AlN$_{2}$RuTa$_{2}$ (space group P4/nmm)
functional: PET-MAD-S 1.6 (machine-learned potential)
unit-cell volume (12 atoms): 151.2 Å³

BiO$_{4}$Sb (space group I4$_{1}$/amd)
functional: PET-MAD-S 1.6 (machine-learned potential)
unit-cell volume: 380.9 Å³
number of atoms in the cell: 24

Re$_{3}$V$_{4}$ (space group I4/mmm)
functional: PBEsol
unit-cell volume (Z = 2): 189.0 Å³
volume per atom: 13.50 Å³

C$_{11}$H$_{14}$O$_{3}$S$_{2}$ (space group P2$_{1}$)
functional: r2SCAN+rVV10
unit-cell volume (60 atoms): 584.4 Å³

EuFSbZn (space group P4/nmm)
functional: SevenNet-0 (machine-learned potential)
unit-cell volume: 172.1 Å³
number of formula units Z: 2
volume per atom: 21.51 Å³

CsI (space group P6$_{3}$/mmc)
functional: PET-OMAD-S (machine-learned potential)
unit-cell volume: 276.6 Å³
number of atoms in the cell: 4

Ba$_{2}$HfS$_{4}$ (space group I4/mmm)
functional: MACE-MPA-0 (machine-learned potential)
unit-cell volume (Z = 2): 389.0 Å³

Cd4IBr7 (space group Pm)
functional: rVV10
remark: doubtful: it relaxed to a cell whose proportions differ from the given one's by over 8%
unit-cell volume (12 atoms): 365.4 Å³

Al$_{2}$C$_{3}$Hf$_{5}$ (space group R-3m)
functional: PBE
unit-cell volume (hexagonal axes, Z = 3): 477.2 Å³

PtCoNiAl (space group P4mm)
functional: PBEsol
unit-cell volume (4 atoms): 48.57 Å³

CGaTi$_{2}$ MAX phase
functional: PBEsol
unit-cell volume (Z = 2): 106.7 Å³

Ga$_{3}$InSb$_{4}$ (space group Amm2)
functional: PET-OMat-S (machine-learned potential)
unit-cell volume: 506.7 Å³
number of formula units Z: 2

N$_{4}$Zr$_{3}$ (space group R-3m)
functional: PBEsol
unit-cell volume (hexagonal axes, 21 atoms): 253.1 Å³
volume per atom: 12.05 Å³

WPd7 (space group I4/mmm)
functional: vdW-DF3-opt1
unit-cell volume: 237.0 Å³
number of formula units Z: 2

Au$_{8}$NbW (space group Cmmm)
functional: HSE03
unit-cell volume (Z = 2): 344.7 Å³

O$_{4}$PTlZn (space group P2$_{1}$)
functional: r2SCAN
unit-cell volume: 420.8 Å³
number of atoms in the cell: 28
volume per atom: 15.03 Å³

Hf$_{3}$Ir$_{2}$Y (space group Pmc2$_{1}$)
functional: r2SCAN
unit-cell volume: 250.7 Å³
number of atoms in the cell: 12

hcp Nb
functional: r2SCAN
unit-cell volume: 37.11 Å³
number of atoms in the cell: 2
volume per atom: 18.56 Å³

Bi$_{2}$Rh$_{3}$Se$_{2}$ (space group C2/m)
functional: r2SCAN
unit-cell volume (Z = 4): 593.6 Å³

Ag$_{2}$S$_{6}$SeV$_{3}$ (space group P-62m)
functional: r2SCAN+rVV10
unit-cell volume (12 atoms): 203.9 Å³

Gd$_{2}$Ge$_{2}$In (space group P4/mbm)
functional: r2SCAN
unit-cell volume (10 atoms): 233.2 Å³
volume per atom: 23.32 Å³

Mn5B2Ga (space group I4/mcm)
functional: PET-OMat-S (machine-learned potential)
unit-cell volume (Z = 4): 332.3 Å³
volume per atom: 10.38 Å³

CoGeHfMn (space group F-43m)
functional: GAM
unit-cell volume: 213.4 Å³
number of atoms in the cell: 16

HgZn3SeTe3 (space group R3m)
functional: PBEsol
unit-cell volume (hexagonal axes): 672.8 Å³
number of formula units Z: 3
volume per atom: 28.04 Å³

PbFCl-type ClFSr
functional: HSE06+D3
unit-cell volume (Z = 2): 115.1 Å³
volume per atom: 19.19 Å³

B$_{3}$Ru$_{2}$ (space group P6$_{3}$/mmc)
functional: MACE-MPA-0 (machine-learned potential)
unit-cell volume (Z = 2): 93.09 Å³

CaPb$_{2}$SrTe$_{4}$ (space group P2/m)
functional: PET-MAD-S 1.6 (machine-learned potential)
unit-cell volume (8 atoms): 279.6 Å³

B$_{2}$F$_{7}$Ga (space group P1)
functional: r2SCAN+D4
unit-cell volume: 138.7 Å³
number of formula units Z: 1
volume per atom: 13.87 Å³

TiP2 (space group P6/mmm)
functional: PBEsol
unit-cell volume: 42.02 Å³
number of atoms in the cell: 3

Ba$_{15}$F$_{24}$O$_{4}$Sr (space group Cm)
functional: PBE0
unit-cell volume: 1875 Å³
number of formula units Z: 2
volume per atom: 21.31 Å³

Pd$_{3}$Se$_{2}$ (space group R32)
functional: SCAN+rVV10
unit-cell volume (hexagonal axes, 15 atoms): 276.1 Å³

rock-salt CrN
functional: PBEsol
remark: not the ground state
unit-cell volume (8 atoms): 66.62 Å³